First-principles data

DFT-r2SCAN run on Ca2NiPd2 in Immm finished: energy above the convex hull = 40 meV atom⁻¹, E_coh = 3.90 eV/atom, DOS at the Fermi level = 0.37 per eV per atom, bare Sommerfeld coefficient = 4.40 mJ/(mol K²), density = 5.83 g/cc
DFT-r2SCAN run on monoclinic La5Sn2 in C2/c finished: energy above the convex hull = 51 meV atom⁻¹, E_coh = 4.32 eV/atom, DOS at the Fermi level = 1.00 per eV per atom, bare Sommerfeld coefficient = 16.52 mJ/(mol K²), density = 6.56 g/cc, SOC-corrected formation energy = -0.585 eV/atom
DFT-r2SCAN run on tetragonal TaV5W4 in P4/mmm finished: energy above the convex hull = 59 meV atom⁻¹, E_coh = 6.38 eV/atom, DOS at the Fermi level = 1.01 per eV per atom, bare Sommerfeld coefficient = 23.9 mJ/(mol K²), density = 13.26 g/cc, SOC-corrected formation energy = -0.050 eV/atom
DFT-r2SCAN run on orthorhombic CaRh3Sn6 in Cmcm finished: energy above the convex hull = 53 meV atom⁻¹, E_coh = 4.28 eV/atom, DOS at the Fermi level = 0.33 per eV per atom, bare Sommerfeld coefficient = 7.7 mJ/(mol K²), density = 7.83 g/cc, SOC-corrected formation energy = -0.478 eV/atom
DFT-r2SCAN run on tetragonal La2Pd4ZnSi3 in P-4m2 finished: energy above the convex hull = 7 meV atom⁻¹, E_coh = 4.87 eV/atom, DOS at the Fermi level = 0.49 per eV per atom, bare Sommerfeld coefficient = 11.6 mJ/(mol K²), density = 7.64 g/cc
r²SCAN+rVV10 run on monoclinic FeCrTe4 in P2/m finished: energy above the convex hull = 32 meV atom⁻¹, E_coh = 3.33 eV/atom, DOS at the Fermi level = 0.40 per eV per atom, bare Sommerfeld coefficient = 5.64 mJ/(mol K²), density = 6.71 g/cc, SOC-corrected formation energy = -0.215 eV/atom
DFT-r2SCAN run on rhombohedral Ir2Pt3 in R-3m finished: energy above the convex hull = 15 meV atom⁻¹, E_coh = 6.24 eV/atom, DOS at the Fermi level = 1.23 per eV per atom, bare Sommerfeld coefficient = 14.55 mJ/(mol K²), density = 21.67 g/cc, SOC-corrected formation energy = 0.018 eV/atom
r²SCAN+U run on tetragonal Fr2PuO5 in P4/mmm finished: energy above the convex hull = 89 meV atom⁻¹, DOS at the Fermi level = 0.48 per eV per atom, bare Sommerfeld coefficient = 9.04 mJ/(mol K²), density = 6.32 g/cc, N(EF) with SOC = 0.31 per eV per atom
DFT-r2SCAN run on tetragonal Cu15Al4Ge in P4/mmm finished: energy above the convex hull = 18 meV atom⁻¹, E_coh = 3.98 eV/atom, DOS at the Fermi level = 0.26 per eV per atom, bare Sommerfeld coefficient = 12.4 mJ/(mol K²), density = 7.76 g/cc
DFT-r2SCAN run on EuZn2Si2 in I4/mmm finished: energy above the convex hull = 0.0 meV atom⁻¹, E_coh = 3.31 eV/atom, DOS at the Fermi level = 0.21 per eV per atom, bare Sommerfeld coefficient = 2.40 mJ/(mol K²), density = 6.19 g/cc
DFT-r2SCAN run on tetragonal La2PtCu3Al4 in P-4m2 finished: energy above the convex hull = 57 meV atom⁻¹, E_coh = 4.56 eV/atom, DOS at the Fermi level = 0.66 per eV per atom, bare Sommerfeld coefficient = 15.6 mJ/(mol K²), density = 6.78 g/cc, SOC-corrected formation energy = -0.595 eV/atom
DFT-r2SCAN run on orthorhombic YMg3Ga2 in Immm finished: energy above the convex hull = 41 meV atom⁻¹, E_coh = 2.83 eV/atom, DOS at the Fermi level = 0.38 per eV per atom, bare Sommerfeld coefficient = 5.34 mJ/(mol K²), density = 3.84 g/cc
DFT-r2SCAN run on orthorhombic Mg4Ag5 in Immm finished: energy above the convex hull = 56 meV atom⁻¹, E_coh = 2.49 eV/atom, DOS at the Fermi level = 0.28 per eV per atom, bare Sommerfeld coefficient = 5.85 mJ/(mol K²), density = 6.48 g/cc
DFT-r2SCAN run on orthorhombic Ti5Ir6Cu in Immm finished: energy above the convex hull = 19 meV atom⁻¹, E_coh = 6.68 eV/atom, DOS at the Fermi level = 0.57 per eV per atom, bare Sommerfeld coefficient = 16.0 mJ/(mol K²), density = 13.82 g/cc, SOC-corrected formation energy = -0.833 eV/atom
r²SCAN+rVV10 run on RbAg3Br6 in P1 finished: energy above the convex hull = 47 meV atom⁻¹, E_coh = 2.58 eV/atom, DOS at the Fermi level = 0.14 per eV per atom, bare Sommerfeld coefficient = 3.4 mJ/(mol K²), density = 5.04 g/cc
DFT-r2SCAN run on monoclinic Au8Ge3Bi3 in C2/m finished: energy above the convex hull = 79 meV atom⁻¹, E_coh = 3.20 eV/atom, DOS at the Fermi level = 0.41 per eV per atom, bare Sommerfeld coefficient = 13.4 mJ/(mol K²), density = 13.21 g/cc, SOC-corrected formation energy = 0.087 eV/atom
r²SCAN+rVV10 run on Y4ScSe7 in Cm finished: energy above the convex hull = 7 meV atom⁻¹, E_coh = 5.51 eV/atom, DOS at the Fermi level = 0.14 per eV per atom, bare Sommerfeld coefficient = 4.1 mJ/(mol K²), density = 5.31 g/cc
DFT-r2SCAN run on monoclinic CaCuGe3 in P2/m finished: energy above the convex hull = 61 meV atom⁻¹, E_coh = 3.84 eV/atom, DOS at the Fermi level = 0.27 per eV per atom, bare Sommerfeld coefficient = 3.15 mJ/(mol K²), density = 5.55 g/cc
r²SCAN+rVV10 run on monoclinic Ag2PbRuBr8 in P2/m finished: energy above the convex hull = 18 meV atom⁻¹, E_coh = 2.87 eV/atom, DOS at the Fermi level = 0.30 per eV per atom, bare Sommerfeld coefficient = 8.4 mJ/(mol K²), density = 5.73 g/cc, SOC-corrected formation energy = -0.515 eV/atom
DFT-r2SCAN run on monoclinic Ti3Ni2Pt2As4 in Pm finished: energy above the convex hull = 67 meV atom⁻¹, E_coh = 4.95 eV/atom, DOS at the Fermi level = 0.26 per eV per atom, bare Sommerfeld coefficient = 6.7 mJ/(mol K²), density = 9.18 g/cc, SOC-corrected formation energy = -0.744 eV/atom
DFT-r2SCAN run on cubic ZrCu4Zn in F-43m finished: energy above the convex hull = 0.0 meV atom⁻¹, E_coh = 3.97 eV/atom, DOS at the Fermi level = 0.18 per eV per atom, bare Sommerfeld coefficient = 2.52 mJ/(mol K²), density = 8.39 g/cc
DFT-r2SCAN run on tetragonal TiNbAu in P4/nmm finished: energy above the convex hull = 8 meV atom⁻¹, E_coh = 5.16 eV/atom, DOS at the Fermi level = 0.87 per eV per atom, bare Sommerfeld coefficient = 6.12 mJ/(mol K²), density = 10.85 g/cc, SOC-corrected formation energy = -0.335 eV/atom
DFT-r2SCAN run on orthorhombic Y3Cu4Zn4 in Immm finished: energy above the convex hull = 38 meV atom⁻¹, E_coh = 3.38 eV/atom, DOS at the Fermi level = 0.61 per eV per atom, bare Sommerfeld coefficient = 15.7 mJ/(mol K²), density = 6.53 g/cc
DFT-r2SCAN run on orthorhombic Y4PtSn8 in Pmm2 finished: energy above the convex hull = 52 meV atom⁻¹, E_coh = 4.38 eV/atom, DOS at the Fermi level = 0.35 per eV per atom, bare Sommerfeld coefficient = 10.7 mJ/(mol K²), density = 7.47 g/cc, SOC-corrected formation energy = -0.661 eV/atom
r²SCAN+U run on cubic SrCaFeSnO6 in F-43m finished: energy above the convex hull = 118 meV atom⁻¹, DOS at the Fermi level = 0.14 per eV per atom, bare Sommerfeld coefficient = 3.3 mJ/(mol K²), density = 5.43 g/cc, SOC-corrected formation energy = -2.292 eV/atom
DFT-r2SCAN run on Mg4IrAu3 in P4/mmm finished: energy above the convex hull = 6 meV atom⁻¹, E_coh = 3.58 eV/atom, DOS at the Fermi level = 0.25 per eV per atom, bare Sommerfeld coefficient = 4.64 mJ/(mol K²), density = 10.93 g/cc, SOC-corrected formation energy = -0.552 eV/atom
DFT-r2SCAN run on CaYIrPd in F-43m finished: energy above the convex hull = 77 meV atom⁻¹, E_coh = 5.07 eV/atom, DOS at the Fermi level = 0.15 per eV per atom, bare Sommerfeld coefficient = 1.44 mJ/(mol K²), density = 8.75 g/cc, SOC-corrected formation energy = -0.687 eV/atom
DFT-r2SCAN run on triclinic Ni8Rh6Zn in P-1 finished: energy above the convex hull = 35 meV atom⁻¹, E_coh = 4.78 eV/atom, DOS at the Fermi level = 0.97 per eV per atom, bare Sommerfeld coefficient = 34.4 mJ/(mol K²), density = 10.45 g/cc
DFT-r2SCAN run on Y11Al2Ge8 in I4/mmm finished: energy above the convex hull = 20 meV atom⁻¹, E_coh = 4.90 eV/atom, DOS at the Fermi level = 0.37 per eV per atom, bare Sommerfeld coefficient = 18.1 mJ/(mol K²), density = 5.41 g/cc
r²SCAN+rVV10 run on monoclinic CsRh5Te8 in C2/m finished: energy above the convex hull = 12 meV atom⁻¹, E_coh = 4.10 eV/atom, DOS at the Fermi level = 0.34 per eV per atom, bare Sommerfeld coefficient = 11.1 mJ/(mol K²), density = 7.68 g/cc, SOC-corrected formation energy = -0.530 eV/atom
DFT-r2SCAN run on Ti3Nb2Ge4 in Pnma finished: energy above the convex hull = 0.0 meV atom⁻¹, E_coh = 5.38 eV/atom, DOS at the Fermi level = 0.28 per eV per atom, bare Sommerfeld coefficient = 5.94 mJ/(mol K²), density = 7.14 g/cc
DFT-r2SCAN run on NiIrCuAl in F-43m finished: energy above the convex hull = 105 meV atom⁻¹, E_coh = 5.23 eV/atom, DOS at the Fermi level = 0.44 per eV per atom, bare Sommerfeld coefficient = 4.16 mJ/(mol K²), density = 11.48 g/cc, SOC-corrected formation energy = -0.405 eV/atom